rhombohedral Cu3ZnF7 (space group R3m) by HSE06 → largest sphere-integrated Cu moment magnitude 0.58 μB
CdInGaS4 homobilayer by r²SCAN+rVV10 (remark: this method failed a lab check: work of separation) → work of separation W_sep 0.26 J/m²
orthorhombic Gd3AlO6 (space group Cmc21) by r2SCAN → distance to the convex hull 12 meV per atom, crystal binding energy relative to isolated atoms 6.91 eV per atom, volumetric mass density 7.24 g/cm^3
rhombohedral Y3BiO6 (space group R-3), hole transport by r²SCAN+SOC → Seebeck coefficient at 300 K and a carrier concentration of 1e+18 cm⁻³ 695 μV/K, Seebeck coefficient at 300 K and a carrier concentration of 1e+19 cm⁻³ 497 μV/K, Seebeck coefficient at 300 K and a carrier concentration of 1e+20 cm⁻³ 298 μV/K, Seebeck coefficient at 300 K and a carrier concentration of 1e+21 cm⁻³ 99 μV/K